Computed values

According to hybrid DFT (HSE06), the (100) monoclinic TeSe₂ surface in C2/m (top layer Se, then Te, from the bulk band edges) has a conduction band minimum below the vacuum level of 4.13 eV. According to hybrid DFT (HSE06), the (210) orthorhombic BaAg₂Te₂ surface in Pnma (top layer Te, then Te and Ba, from the bulk band edges) has a conduction band minimum below the vacuum level of 3.34 eV. At the hybrid DFT (HSE06) level, the (100) orthorhombic BaSrSnSe₄ surface in Ama2 (top layer a half-occupied layer of Ba, then Se, from the bulk band edges) shows a conduction band minimum below the vacuum level of 2.26 eV. At the DFT (r2SCAN) level, the (011) double perovskite Sr₂InIrO₆ surface (top layer O, then Sr, from the bulk band edges) shows a conduction band minimum below the vacuum level of 4.31 eV. According to hybrid DFT (HSE06), the (101) orthorhombic RbLiO surface in Pnma (top layer 2 Rb, then O, from the bulk band edges) has a conduction band minimum below the vacuum level of -0.65 eV. At the DFT (r2SCAN) level, the (11-20) trigonal Cd₂SnS₂Se surface in P3m1 (film thickness 7.9 Å) shows a conduction band minimum below the vacuum level of 3.84 eV. At the DFT (r2SCAN) level, the (111) alpha-calcium borohydride surface in Fddd (top layer a half-occupied layer of H, then H, from the bulk band edges) shows a conduction band minimum below the vacuum level of 2.45 eV. At the DFT (r2SCAN) level, the (112) tetragonal AgBiCr₂O₈ surface in I-4 (top layer O, then O, O and O, from the bulk band edges) shows a conduction band minimum below the vacuum level of 5.73 eV. According to BLYP+D3(BJ), a free-standing 2D crystal of hexagonal aluminum monoselenide in P6₃mc (1L) has a conduction band minimum below the vacuum level of 3.26 eV. At the hybrid DFT (HSE06) level, the (100) triclinic CaNbO₄ surface in P-1 (top layer O, then O and Ca, from the bulk band edges) shows a conduction band minimum below the vacuum level of 3.18 eV. According to r²SCAN+rVV10, the (10-1) surface of Sn2O3 in C2/m (ending in O over SnO, from the bulk band edges) has a conduction band minimum below the vacuum level of 3.94 eV. At the hybrid DFT (HSE06) level, a (100)-oriented surface of europium orthochromite (EuCrO₃) (film thickness 8.1 Å) (remark: not the ground state; doubtful) shows a conduction band minimum below the vacuum level of 4.72 eV. At the hybrid DFT (HSE06) level, the (001) beta-zinc diphosphide surface in P2₁/c (top layer ZnP, then ZnP and P, from the bulk band edges) shows a conduction band minimum below the vacuum level of 3.62 eV. At the DFT (r2SCAN) level, the (001) surface of LaY15O24 in C2 (ending in YO3 over LaY, from the bulk band edges) shows a conduction band minimum below the vacuum level of 0.30 eV. At the BEEF-vdW level, the (010) monoclinic CdZn₂O₃ surface in Cc (film thickness 5.0 Å) shows a conduction band minimum below the vacuum level of 4.56 eV. At the TASK level, the (010) surface of Ca5MgS6 in C2/m (11.8 Å film) shows a conduction band minimum below the vacuum level of 0.71 eV. At the DFT (r2SCAN) level, the (111) double perovskite Sr₂AlSbO₆ surface (top layer a half-occupied layer of Al, then SrO₃, from the bulk band edges) shows a conduction band minimum below the vacuum level of 1.59 eV. At the hybrid DFT (HSE06) level, the (001) farringtonite magnesium phosphate surface (top layer a half-occupied layer of Mg, then O, from the bulk band edges) shows a conduction band minimum below the vacuum level of 0.66 eV. At the DFT (r2SCAN) level, the (10-11) phenacite-type zinc germanate surface (top layer O (out of ZnO), then Zn, Zn, O, Ge, 2 O and O, from the bulk band edges) shows a conduction band minimum below the vacuum level of 5.11 eV. At the r²SCAN+rVV10 level, the (010) monoclinic Cd₃Se₂S surface in Cc (top layer Cd₂Se₂, then Cd₂SeS, from the bulk band edges) shows a conduction band minimum below the vacuum level of 4.94 eV. According to hybrid DFT (HSE06), the (001) tetragonal MgP₂ surface in P4₃2₁2 (top layer Mg, then P, from the bulk band edges) has a conduction band minimum below the vacuum level of 2.90 eV. At the hybrid DFT (HSE06) level, the (010) surface of NaPr2IrO6 in P21/c (ending in O over O and Pr, from the bulk band edges) (remark: 4f levels left out) shows a conduction band minimum below the vacuum level of 3.77 eV. At the hybrid DFT (HSE06) level, the (102) tetragonal CdBeS₂ surface in I-42d (top layer S, then Cd₂Be₂S₂, from the bulk band edges) shows a conduction band minimum below the vacuum level of 3.31 eV. According to r²SCAN+rVV10, the (011) surface of AgGaTeSe in I212121 (ending in Se over Ga, from the bulk band edges) has a conduction band minimum below the vacuum level of 4.68 eV. At the DFT (LDA) level, a film with its surfaces parallel to the (110) planes of cadmium oxide (t ≈ 11 Å, outermost Cd atoms replaced with Mg) shows a conduction band minimum below the vacuum level of 4.47 eV. At the hybrid DFT (HSE06) level, the (112) tetragonal ordered In₀.₅Al₀.₅Sb surface in P-4m2 (top layer InAlSb₂, then InAlSb₂, from the bulk band edges) shows a conduction band minimum below the vacuum level of 3.70 eV. According to hybrid DFT (HSE06), the (12-1) triclinic Y₁₁Nb₃O₂₄ surface in P1 (top layer 5 O, then 4 O, from the bulk band edges) has a conduction band minimum below the vacuum level of 2.20 eV. At the DFT (r2SCAN) level, the (105) surface of Cu2MgSiSe4 in I-42m (ending in Se over Cu, Si, Se and Se, from the bulk band edges) shows a conduction band minimum below the vacuum level of 3.86 eV. According to DFT (r2SCAN), the (001) surface of La2Si3O9 in C2/m (ending in half a plane of O over 2 O and Si, from the bulk band edges) has a conduction band minimum below the vacuum level of 1.78 eV. According to hybrid DFT (HSE06), the (103) surface of BaMn2Bi2 in I4/mmm (ending in Mn over Bi, from the bulk band edges) has a conduction band minimum below the vacuum level of 3.21 eV. According to hybrid DFT (HSE06), the (11-20) surface of Sr4NiO6 in R-3c (ending in 2 Sr over 2 O, from the bulk band edges) has a conduction band minimum below the vacuum level of 1.53 eV. According to hybrid DFT (HSE06), the (10-10) trigonal SrMg₅P₄ surface in P-3m1 (top layer a half-occupied layer of SrMg, then Mg₂P₂, from the bulk band edges) has a conduction band minimum below the vacuum level of 1.62 eV.